Calculated properties

At the r2SCAN level, triclinic In5SnBi3Te (space group P1) shows a largest normal-mode wavenumber at the simulation cell's Brillouin-zone center of 179.6 cm^-1. At the PET-MAD-S 1.6+D3(BJ) (machine-learned potential) level, monoclinic Ge2STeSe2 (space group Cm) shows a largest normal-mode wavenumber at the simulation cell's Brillouin-zone center of 395.6 cm^-1. At the HSE06 level, orthorhombic ordered In0.75Al0.25Sb (space group Pmm2) shows a largest normal-mode wavenumber at the simulation cell's Brillouin-zone center of 307.6 cm^-1. According to PBEsol, cubic Ca6HfSe8 (space group Fm-3m) has a largest normal-mode wavenumber at the simulation cell's Brillouin-zone center of 262.3 cm^-1, a polycrystalline Poisson's ratio ν (Hill average) of 0.231, a polycrystalline longitudinal sound velocity of 4.413 km s⁻¹, a polycrystalline shear wave velocity of 2.611 km s⁻¹ and an elastic-constant Debye temperature TD of 289.3 K. According to MACE-MPA-0 (machine-learned potential), orthorhombic Ti3VS8 (space group Immm) has a largest normal-mode wavenumber at the simulation cell's Brillouin-zone center of 363.6 cm^-1. According to GFN1-xTB (tight binding), Sn3SiGe4 (space group P-43m) has a largest normal-mode wavenumber at the simulation cell's Brillouin-zone center of 322.4 cm^-1 and an alloy formation enthalpy from the F-43m parent compounds SiGe and SnGe of -22.77 meV atom⁻¹. According to HSE06, AgInAl3 (space group I4mm) has a largest normal-mode wavenumber at the simulation cell's Brillouin-zone center of 363.6 cm^-1. According to SevenNet-0 (machine-learned potential), tetragonal TaNbGeSi3 (space group P4mm) has a largest normal-mode wavenumber at the simulation cell's Brillouin-zone center of 256.1 cm^-1.